When ordered AuBr0.75Cl0.25 (space group Cmm2, no. 35) is calculated with r2SCAN+rVV10, the calculated Eg^dir (with SOC) is 1.77 eV.
We ran r2SCAN+rVV10 on BaAg2Te2 (space group Pnma) and found that its calculated Eg^dir (with SOC) is 0.98 eV.
In experiments on NbO4Sb (Pna21), the band gap is 3.1 eV (powder). When NbO4Sb (space group P-1, no. 2) is calculated with r2SCAN meta-GGA, the calculated Eg^dir (with SOC) is 2.71 eV.
When GeNa2Se4Th (space group P2/m, no. 10) is calculated with r2SCAN+rVV10, the calculated Eg^dir (with SOC) is 1.86 eV.
When Pb2(SO4)F2 (lead fluoride sulfate) (space group C2/c, no. 15) is calculated with r2SCAN meta-GGA, the calculated Eg^dir (with SOC) is 3.84 eV.
We ran r2SCAN meta-GGA on BaTeO4 (space group Pbcn) and found that its calculated Eg^dir (with SOC) is 3.10 eV.
When PbSb2O6 (lead metaantimonate) (space group P-31m, no. 162) is calculated with r2SCAN meta-GGA, the calculated Eg^dir (with SOC) is 2.88 eV.
We ran r2SCAN+rVV10 on Cs2S3Th (space group C2/m, no. 12) and found that its calculated Eg^dir (with SOC) is 3.20 eV.